{"formula": "B2 TiOs", "case": "on the lattice of TiMo", "xc": "DFT (PBEsol)", "bulk resistivity at room temperature [μΩ cm]": 5.0}
{"formula": "inverse perovskite La3InN", "xc": "MACE-MPA-0 (machine-learned potential)", "bulk modulus B_0 [GPa]": 63}
{"formula": "ReO3-type calcium hexafluorozirconate", "xc": "r2SCAN meta-GGA", "electronic dielectric constant": 1.90}
{"formula": "AlBP2", "sg": "P3m1, trigonal", "case": "+1.5% uniaxial strain along [1-100]", "xc": "DFT (PBEsol)", "computed bandgap [eV]": 0.25}
{"formula": "Rb2NaMn3F12", "sg": "P-1, triclinic", "xc": "r²SCAN+U", "theoretical density [g/cc]": 3.61, "formation energy with respect to competing phases [meV/atom]": -4}
{"formula": "ScRe2O6", "sg": "P21/c, monoclinic", "xc": "DFT (PBE)", "total magnetic moment per atom [Bohr magnetons per atom]": 0.00}
{"formula": "TaWMoAl", "sg": "F-43m, cubic", "xc": "DFT (PBEsol)", "theoretical density [g/cc]": 12.83, "nearest-neighbor distance averaged over all atoms [angstrom]": 2.737, "cell parameter a [angstrom]": 6.320, "⟨d_NN⟩ (Ta site, 8-fold coordination) [angstrom]": 2.737}
{"formula": "CsWO3(OH)", "sg": "P21/c, monoclinic", "xc": "HSE06 hybrid DFT", "computed bandgap [eV]": 5.01}
{"formula": "sodium tetrachloroiodate", "sg": "C2/m, monoclinic", "xc": "r2SCAN meta-GGA", "remark": "without LO-TO splitting", "highest phonon wavenumber at q = 0 (without LO–TO splitting) [cm⁻¹]": 284}
{"formula": "Ba3SiTeS4", "sg": "Pnma, orthorhombic", "xc": "HSEsol", "computed bandgap [eV]": 3.23}
{"formula": "cubic perovskite BaMoO3", "sg": "Pm-3m", "xc": "r2SCAN meta-GGA", "minimum plasma energy over polarizations [eV]": 1.76, "solar absorptance α_s (flat surface) [%]": 51, "−Re(ε)/Im(ε) at a wavelength of 633 nm": 1.04, "power reflection coefficient at 633 nm [%]": 61, "visible light transmittance of a film 10 nm thick [%]": 75, "reflectance difference between polarizations at 633 nm [points]": 11}
{"formula": "BaLa2ThSe6", "sg": "Pmc21, orthorhombic", "xc": "G0W0@r²SCAN (with r²SCAN's spin-orbit coupling added)", "computed direct bandgap E_g,dir (G0W0 with SOC) [eV]": 1.98, "computed E_g,dir − E_g (G0W0+SOC) [eV]": 0.00}